First-principles data

Within r2SCAN, Hf4MoS (C2/m) is found to have an elastic constant (C44) of 50.6 GPa, an elastic constant (C55) of 81.9 GPa, an elastic constant (C66) of 68.1 GPa, an elastic constant (C15) of 3.5 GPa, an elastic constant (C25) of -1.1 GPa and an elastic constant (C35) of -7.0 GPa.

Within r2SCAN, CaRh₂Zn₃ (P6/mmm) is found to have an elastic constant (C11) of 137 GPa, an elastic constant (C12) of 70.0 GPa, an elastic constant (C13) of 98.6 GPa, an elastic constant (C33) of 234 GPa and an elastic constant (C44) of 60.5 GPa.